* cubic C1 Ga2 V3 (P4₁32): r2SCAN+rVV10+SOC heat of formation -0.50 eV/atom